We ran DFT (PBEsol) on cubic NiIrTi6 (space group No. 200) and found that its cell volume is 118.7 Å³, its number of formula units Z is 1 and its volume per atom is 14.84 Å³.

When tetragonal Ga4RhLaGe2 (space group No. 123) is calculated with r2SCAN meta-GGA, the cell volume is 152.0 Å³ and the number of formula units Z is 1.

When tetragonal SnHfSe4 (space group No. 115) is calculated with DFT (PBEsol), the cell volume (6 atoms) is 145.8 Å³.

We ran r2SCAN meta-GGA on LaLuAl2O6 (space group P21/c) and found that its cell volume is 257.8 Å³ and its number of atoms in the cell is 20.

When VP2 (space group P6/mmm) is calculated with DFT (PBEsol), the cell volume (Z = 1) is 37.72 Å³ and the volume per atom is 12.57 Å³.

We ran r2SCAN meta-GGA on YNiSi2 (space group Immm) and found that its cell volume is 518.1 Å³ and its number of formula units Z is 8.

We ran PET-OMat-S (machine-learned potential) on cubic Sn3In5Ni4 (space group No. 215) and found that its cell volume (Z = 1) is 241.9 Å³ and its volume per atom is 20.15 Å³.

We ran r2SCAN meta-GGA on tetragonal Pt4YSrSi4 (space group No. 99) and found that its cell volume is 177.3 Å³ and its number of formula units Z is 1.

When orthorhombic NiLiSbO4 (space group No. 74) is calculated with HSE06 hybrid DFT, the cell volume is 312.5 Å³, the number of atoms in the cell is 28 and the volume per atom is 11.16 Å³.

We ran r2SCAN+rVV10 on hexagonal ordered W0.75Mo0.25Se2 (space group No. 187) and found that its cell volume is 247.9 Å³ and its number of atoms in the cell is 12.

When tetragonal Pb2Pt7Gd (space group No. 139) is calculated with r2SCAN meta-GGA, the cell volume (Z = 2) is 372.2 Å³.

When MgCu5 (space group P-62m) is calculated with HSEsol, the cell volume (6 atoms) is 75.11 Å³ and the volume per atom is 12.52 Å³.

When tetragonal ordered K0.4Na0.6 (space group No. 136) is calculated with r2SCAN meta-GGA, the cell volume (30 atoms) is 1555 Å³.

We ran PBE+D3(BJ) on trigonal Ga3InSe4 (space group No. 156) and found that its cell volume is 206.0 Å³, its number of formula units Z is 1 and its volume per atom is 25.74 Å³.

When tetragonal ordered Mg0.2Hg0.8Se0.4Te0.6 (space group No. 119) is calculated with PET-MAD-S 1.6 (machine-learned potential), the cell volume (20 atoms) is 647.4 Å³ and the volume per atom is 32.37 Å³.

We ran r2SCAN meta-GGA on orthorhombic Ag3PdY2 (space group No. 25) and found that its cell volume is 129.5 Å³ and its number of atoms in the cell is 6.

When NpHfS4 (space group C2/m) is calculated with r2SCAN+rVV10, the cell volume (12 atoms) is 298.3 Å³.

When orthorhombic Ga3MnMg2 (space group No. 63) is calculated with DFT (PBE), the cell volume is 405.4 Å³ and the number of atoms in the cell is 24.

When triclinic Sc2HgSeTe3 (space group No. 1) is calculated with vdW-DF-cx, the cell volume (7 atoms) is 232.3 Å³.

When orthorhombic Al2Cu3Co3 (space group No. 38) is calculated with DFT (PBEsol), the cell volume is 181.1 Å³ and the number of formula units Z is 2.

When tetragonal FeSb2 (space group No. 140) is calculated with r2SCAN meta-GGA, the cell volume (12 atoms) is 246.5 Å³.

When orthorhombic In2GaBBi2Sb2 (space group No. 25) is calculated with HISS, the cell volume (8 atoms) is 236.8 Å³.

We ran DFT (PBEsol) on orthorhombic Cu5RuTi6 (space group No. 35) and found that its cell volume is 334.7 Å³, its number of atoms in the cell is 24 and its volume per atom is 13.95 Å³.

When NaLiSe (space group P4/nmm) is calculated with DFT-LDA, the cell volume (6 atoms) is 112.8 Å³ and the volume per atom is 18.79 Å³.

We ran DFT (PBE) on orthorhombic CuRbCsP (space group No. 38) and found that its cell volume (Z = 4) is 517.1 Å³.

We ran SevenNet-l3i5 (machine-learned potential) on CdBeZn2O4 (space group I-42m) and found that its cell volume (Z = 2) is 185.1 Å³ and its volume per atom is 11.57 Å³.

We ran r2SCAN meta-GGA on triclinic SnZr7O16 (space group No. 1) and found that its cell volume is 283.9 Å³ and its number of formula units Z is 1.

When monoclinic ordered Mg0.375Cd0.25Zn0.375O (space group No. 8) is calculated with DFT (PBEsol), the cell volume is 412.5 Å³, the number of atoms in the cell is 32 and the volume per atom is 12.89 Å³.

When hexagonal CoIrV (space group No. 194) is calculated with DFT (PBEsol), the cell volume is 72.96 Å³ and the number of formula units Z is 2.

When tetragonal HgCd2S2Te (space group No. 119) is calculated with HSE06 hybrid DFT, the cell volume (Z = 2) is 344.1 Å³.

We ran HSE06 hybrid DFT on rhombohedral BAl3Sb4 (space group No. 160) and found that its cell volume (hexagonal axes, 24 atoms) is 635.9 Å³ and its volume per atom is 26.49 Å³.

When tetragonal Sn2La (space group No. 141) is calculated with HSE06 hybrid DFT, the cell volume (12 atoms) is 368.7 Å³.